First-principles data

Within HISS, a sheet of ZrS2Br2 (space group C2/m) (1 layer) is found to have a surface ionisation energy of 7.17 eV.
Within r2SCAN, Fe3 Mn1 Ni6 (space group #11) is found to have an average net Bader charge per Mn atom of 0.61 e, an average net Bader charge per Fe atom of 0.36 e and an average net Bader charge per Ni atom of -0.28 e.
Ba1 O3 Sn2 (space group #74) was studied in r2SCAN shifted to the HSE06 gap, where its refractive index for 589 nm light polarised parallel to the a-axis equals 2.60, its index of refraction along b at a wavelength of 589 nm equals 2.65 and its c-axis refractive index at 589 nm equals 2.35.
A dilute Sn solute in Ce2PtIn8 (space group P4/mmm) was studied in r2SCAN (remark: it replaces In), where its dissolution energy at saturation equals -0.05 eV and its volume change ΔV equals 0.2 Å³ per solute atom.
Within r2SCAN, YTiNi (space group P4/nmm) is found to have a bare conduction-electron plasma energy E_p of 3.34 eV, a lowest of the three principal unscreened plasma energies of 3.03 eV, a lowest plasmon excitation energy of 14.05 eV, a solar absorptance of an opaque sample of 48 %, a visible light transmittance of a 10 nm film of 26 % and a hyperbolic window width of 0.00 eV.
A neutral Ir vacancy in SrLaIr (space group P3m1) (27-atom cell) was studied in HSE06, where its near-Fermi-level density of states (DOS, window half-width ≈ 0.4 eV) equals 0.496 states/eV per atom.
Ca1 Ge2 Pt2 (space group #12) was studied in r2SCAN, where its plasma frequency equals 4.66 eV, its square root of the mean-square Fermi velocity equals 7.31 ×10⁵ m/s, its resistivity–mean free path product (ρλ) equals 17.4 ×10⁻¹⁶ Ω m², its min. plasma freq. equals 3.79 eV, its plasma frequency along the direction where it is highest equals 5.16 eV and its figure of merit ρλ along the optimal transport axis equals 15.0 ×10⁻¹⁶ Ω m².
lambda-LaBO3 was studied in r2SCAN+SOC, where its energy separation of the spin-split valence bands equals 0.00 meV, its valence-band linear Rashba/Dresselhaus spin-splitting coefficient equals 0.00 eV Å, its SOC-induced conduction-band spin splitting equals 0.00 meV and its CB spin-splitting coefficient α equals 0.00 eV Å.
Antimony substituting for tungsten in Mn1 N2 W1 (space group #194) (1 of 8 replaced) was studied in AM05 (remark: doubtful: it includes the strain energy of another functional's geometry), where its ΔE_sub equals 5.84 eV.
As2 Ga3 In3 P4 (space group #21) ((2,2) superlattice) was studied in HSE06, where its formation energy from the elements equals -0.39 eV/atom.
MoCr2Si (space group Ama2) was studied in r2SCAN, where its electronic DOS at the Fermi energy equals 0.52 per eV per atom.
Within HSE06, Al2 Ge2 Yb1 (space group #164) is found to have a calculated band gap E_g of 0.00 eV.
Within r2SCAN, Cr2 Ga6 Ti3 (space group #59) is found to have a titanium 3d density of states at the Fermi energy per eV per titanium atom of 1.32, a chromium 3d density of states at the Fermi energy per eV per chromium atom of 0.92, a gallium 4s density of states at the Fermi energy per eV per gallium atom of 0.027 and a gallium 4p density of states at the Fermi energy per eV per gallium atom of 0.19.
La3 Mg4 Sc1 (space group #123) was studied in r2SCAN, where its elastic modulus c11 equals 42.3 GPa, its elastic modulus c12 equals 30.8 GPa, its elastic modulus c13 equals 30.9 GPa, its elastic modulus c33 equals 46.4 GPa, its elastic modulus c44 equals 34.9 GPa and its elastic modulus c66 equals 43.5 GPa.
Within r2SCAN+rVV10, melt-quenched amorphous Si18Sb21S61 (remark: a learned potential made the glass; this method failed its lab check; its conductivities tend to be low) is found to have an Allen–Feldman κ at 100 K of 0.132 W/mK, an Allen–Feldman κ at 150 K of 0.146 W/mK, an Allen–Feldman κ at 200 K of 0.155 W/mK, an Allen–Feldman κ at 250 K of 0.160 W/mK, an Allen–Feldman κ at 400 K of 0.167 W/mK and an Allen–Feldman κ at 500 K of 0.170 W/mK.
Within PBEsol, Ge1 In1 Te2 (space group #74) is found to have a volume of 27.4 Å3/atom.
Within r2SCAN, B3N2P (space group I-4m2) (-1.5% biaxial strain in the (110) plane) is found to have a cell length a of 2.773 Å, a unit-cell parameter c of 11.69 Å, a ρ of 3.379 g cm⁻³, an average nearest-neighbour interatomic distance of 1.663 Å, a minimum first-shell coordination distance d_min of N of 1.623 Å and a longest N bond length in the first coordination shell of 1.629 Å.
cubic RbBH4 (space group #216) was studied in DSH, where its calculated band gap E_g equals 9.86 eV.
Within r2SCAN with HSE06 band edges, Si vacancy in CaSiN2 (space group Pbca) (site 8c at 0.18 0.23 0.44) is found to have a (4+/3+) transition level above the valence band of 1.47 eV and a (4+/3+) transition level below the conduction band of 3.28 eV.
As4 Ga4 S1 Zn1 (space group #160) was studied in r2SCAN, where its ordinary refractive index equals 3.206 and its index of refraction for c-polarized light equals 3.111.
The (100) face of tetragonal zircon BiVO4 (film thickness 7.3 Å) was studied in r2SCAN, where its surface ionisation energy equals 7.68 eV.
The (001) face of Ca1 Li2 O4 Si1 (space group #121) was studied in r2SCAN, where its surface energy σ equals 1.03 J m-2.
Al1 Cu2 In1 S4 (space group #82) (T/K = 300) was studied in r2SCAN, where its frequency ω at which the normalized cumulative κ_L of 100 nm grains reaches 50% equals 47 cm⁻¹ and its frequency ω at which the normalized cumulative κ_L of 100 nm grains reaches 90% equals 71 cm⁻¹.
A calcium vacancy in Ca5 S6 Sr1 (space group #12) (4g (0, 0.33, 0), in the defect's most favourable growth limit) was studied in r2SCAN with HSE06 band edges, where its E_f(q = +4, E_F = E_VBM) equals 1.99 eV, its E_f(q = +3, E_F = E_VBM) equals 1.89 eV, its E_f(q = +2, E_F = E_VBM) equals 1.64 eV, its E_f(q = 0, E_F = E_VBM) equals 3.21 eV, its E_f(q = -1, E_F = E_VBM) equals 3.58 eV and its E_f(q = -2, E_F = E_VBM) equals 4.43 eV.